Simulation summary

Al2Ni3La [P6/mmm] by r2SCAN meta-GGA => reflection dip wavelength λ_dip 540 nm, reflectance at the dip minimum 41 %
GaPd2Sc2 [C2/c] by r2SCAN meta-GGA => reflection dip wavelength λ_dip 450 nm, reflectance at the dip minimum 41 %
PdNb2Ti [F-43m] by r2SCAN meta-GGA => reflection dip wavelength λ_dip 700 nm, reflectance at the dip minimum 67 %
Sn2Al3RuSc3 [P-62m] by r2SCAN meta-GGA => reflection dip wavelength λ_dip 600 nm, reflectance at the dip minimum 43 %
Nb5Te [Cmmm] by r2SCAN meta-GGA => reflection dip wavelength λ_dip 400 nm, reflectance at the dip minimum 53 %
GaCoMn2C [P4/mmm] by r2SCAN meta-GGA => reflection dip wavelength λ_dip 510 nm, reflectance at the dip minimum 35 %
La5NiGe3 [P63/mcm] by r2SCAN meta-GGA => reflection dip wavelength λ_dip 590 nm, reflectance at the dip minimum 48 %
Pt7ScP2 [I4/mmm] by r2SCAN meta-GGA => reflection dip wavelength λ_dip 490 nm, reflectance at the dip minimum 50 %
UPtSn [F-43m] by r2SCAN meta-GGA => reflection dip wavelength λ_dip 390 nm, reflectance at the dip minimum 35 %
Ga3CoYGe [I4mm] by r2SCAN meta-GGA => reflection dip wavelength λ_dip 480 nm, reflectance at the dip minimum 51 %
CoYGe2 [Cmcm] by r2SCAN meta-GGA => reflection dip wavelength λ_dip 540 nm, reflectance at the dip minimum 38 %
Ga3ZnY2 [Fmmm] by r2SCAN meta-GGA => reflection dip wavelength λ_dip 580 nm, reflectance at the dip minimum 43 %
Zn9ZrMg2 [R-3m] by r2SCAN meta-GGA => reflection dip wavelength λ_dip 630 nm, reflectance at the dip minimum 57 %
TiNbVMo [F-43m] by r2SCAN meta-GGA => reflection dip wavelength λ_dip 620 nm, reflectance at the dip minimum 52 %
Ga3Rh2 [I4/mmm] by r2SCAN meta-GGA => reflection dip wavelength λ_dip 580 nm, reflectance at the dip minimum 41 %
MgPd2Ga2 [P4/mbm] by r2SCAN meta-GGA => reflection dip wavelength λ_dip 400 nm, reflectance at the dip minimum 44 %
Al4Pt2Ca [Pnma] by r2SCAN meta-GGA => reflection dip wavelength λ_dip 430 nm, reflectance at the dip minimum 35 %
Mg5ZnGa6 [Immm] by r2SCAN meta-GGA => reflection dip wavelength λ_dip 690 nm, reflectance at the dip minimum 76 %
AlInCa2 [P4/mmm] by r2SCAN meta-GGA => reflection dip wavelength λ_dip 540 nm, reflectance at the dip minimum 51 %
CuPd6Ba2P [R-3m] by r2SCAN meta-GGA => reflection dip wavelength λ_dip 610 nm, reflectance at the dip minimum 45 %
MoPdPt [Pmmn] by r2SCAN meta-GGA => reflection dip wavelength λ_dip 580 nm, reflectance at the dip minimum 60 %
InMg2BaGe [I4mm] by r2SCAN meta-GGA => reflection dip wavelength λ_dip 400 nm, reflectance at the dip minimum 44 %
Ga2ZnAu2Sr [P-3m1] by r2SCAN meta-GGA => reflection dip wavelength λ_dip 440 nm, reflectance at the dip minimum 56 %
SnPdY2 [Amm2] by r2SCAN meta-GGA => reflection dip wavelength λ_dip 720 nm, reflectance at the dip minimum 47 %
InAgCu2 [Fm-3m] by r2SCAN meta-GGA => reflection dip wavelength λ_dip 540 nm, reflectance at the dip minimum 20 %
DyS2 [P4/nmm] by r2SCAN meta-GGA => reflection dip wavelength λ_dip 440 nm, reflectance at the dip minimum 13 %
Al5Ag3Ba2 [Ibam] by r2SCAN meta-GGA => reflection dip wavelength λ_dip 440 nm, reflectance at the dip minimum 48 %
Ga3Zn2Ca3 [Cmcm] by r2SCAN meta-GGA => reflection dip wavelength λ_dip 400 nm, reflectance at the dip minimum 46 %
Sn2In3CuCa3 [P-62m] by r2SCAN meta-GGA => reflection dip wavelength λ_dip 440 nm, reflectance at the dip minimum 53 %
TiPd6Sn [P4/mmm] by r2SCAN meta-GGA => reflection dip wavelength λ_dip 400 nm, reflectance at the dip minimum 61 %
HfNiPdIn [F-43m] by r2SCAN meta-GGA => reflection dip wavelength λ_dip 480 nm, reflectance at the dip minimum 37 %
GaZn4Ag3Sr2 [P-4m2] by r2SCAN meta-GGA => reflection dip wavelength λ_dip 720 nm, reflectance at the dip minimum 72 %